First-principles data

- Zn6SeTe5 in Pmm2: PET-MAD-S 1.6 (machine-learned potential) min. optical phonon freq. at Γ (imag. as negative) 38.70 cm⁻¹, isotropic average of the lattice thermal conductivity tensor at 300 K 13.53 W m-1 K-1, lattice thermal conductivity (κxx + κyy + κzz)/3 at 300 K with one isotope per element 14.02 W m-1 K-1
- monoclinic Li4InAsO6 in C2, In monovacancy, at the defect's most favorable μ limit: r2SCAN with HSE06 band edges (remark: further charges may be stable) defect formation energy at the valence band maximum (q = +2) 1.86 eV, defect formation energy at the valence band maximum (q = +1) 3.00 eV, defect formation energy at the valence band maximum (q = 0) 4.49 eV, defect formation energy at the valence band maximum (q = -1) 6.48 eV, defect formation energy at the valence band maximum (q = -2) 7.24 eV, defect formation energy at the valence band maximum (q = -3) 9.76 eV
- tetragonal FeIr4Zn2Ge (iron iridium zinc germanide) in P4/mmm: DFT (r2SCAN) G-modulus 103 GPa, Young's modulus E 272 GPa, Poisson's ratio (μ) 0.32, ρ 15.7 g/cm3, bulk modulus B 249 GPa, AU 0.17
- cubic Sc3ZnO (scandium zinc oxide) in Pm-3m: hybrid DFT (HSE06) density of states within about 0.2 eV of the Fermi energy 0.353 states/eV per atom, G_VRH 84.84 GPa, E_VRH 201.3 GPa, C11 217.4 GPa, C12 51.90 GPa, C44 86.28 GPa
- monoclinic YInS2 (yttrium indium sulfide) in C2: r2SCAN+rVV10 ρ 4.29 g/cm3, formation energy with respect to competing phases 75 meV atom⁻¹, cohesive energy of the solid 4.90 eV/atom
- tetragonal Ga4GeSb2Se in I-42m: DFT (r2SCAN) 1D RMS atomic displacement (Ga, 0 K) 4.5 pm, 1D RMS atomic displacement (Ga, 300 K) 10.5 pm, 1D RMS atomic displacement (Ge, 0 K) 4.3 pm, 1D RMS atomic displacement (Ge, 300 K) 9.9 pm, 1D RMS atomic displacement (Se, 0 K) 4.2 pm, 1D RMS atomic displacement (Se, 300 K) 9.2 pm
- tetragonal Ti4RhIn3 intermetallic in P4/mmm: DFT (r2SCAN) resistivity–mean free path product along the worst axis 61.7 ×10⁻¹⁶ Ω m²
- rhombohedral Ta2Si5C7 in R3m, using the Ti2Si5C7 cell parameters: DFT (r2SCAN) density of states within about 0.4 eV of the Fermi energy 0.197 states/eV per atom
- trigonal KUPuBr6 (potassium uranium plutonium bromide) in P-31c: r2SCAN+U fully spin-polarised energy range at the top of the valence band 4.05 eV, fully spin-polarised energy range at the bottom of the conduction band 0.59 eV
- orthorhombic AgHf2TeO8 in Cmmm: DFT (r2SCAN) vibrational Helmholtz energy A_vib at 50 K 66 meV atom⁻¹, vibrational Helmholtz energy A_vib at 100 K 64 meV atom⁻¹, vibrational Helmholtz energy A_vib at 200 K 55 meV atom⁻¹, vibrational Helmholtz energy A_vib at 298 K 38 meV atom⁻¹, vibrational Helmholtz energy A_vib at 600 K -51 meV atom⁻¹, vibrational Helmholtz energy A_vib at 1000 K -224 meV atom⁻¹
- tetragonal AgIn2PSe2 in I-4m2, calculated at 300 K: r2SCAN+rVV10 force from third-order IFCs as % of that from second-order IFCs at classical thermal displacements 21, % of heat-carrying phonon scattering from 4ph processes 39, tunnelling contribution as a percentage of thermal conductivity 8
- tetragonal ordered CdSe0.5S0.5 in P-4m2: r2SCAN+rVV10 average QTAIM atomic volume of Cd 21.3 Å³, average QTAIM atomic volume of Se 34.0 Å³, average QTAIM atomic volume of S 30.0 Å³
- rhombohedral Gd2CCl in R-3m, (0001)-oriented surface, Gd-terminated, with C beneath and, on the other side, Cl-terminated, with Gd beneath: DFT (r2SCAN) mean specific surface energy 0.52 J/m2, average isotropic surface stress (positive = tensile) 0.1 N/m
- amorphous Ti0.61Ta0.28Nb0.06Ba0.05O2.12: r2SCAN+rVV10 (remark: a learned potential made the glass) mass density 5.307 g/cm3, elastic modulus 101.459 GPa, mean cation coordination number 5.900, bond length (mean) 2.032 Å, formation energy per atom (E_form) -3.193 eV/atom
- cubic Ti3Rh intermetallic in Pm-3m: DFT (PBEsol) (remark: doubtful: the cell is unstable against strain in DFT) C11 118.4 GPa, C12 174.9 GPa, C44 -23.53 GPa
- Y4ZrPd15 in P4/mmm: DFT (r2SCAN) Vzz at the Zr nucleus -0.69 ×10²¹ V/m², asymmetry parameter of the electric field gradient at Zr 0.00, Zr quadrupolar coupling constant CQ (absolute value) 2.92 MHz, highest NQR transition frequency for Zr 0.877 MHz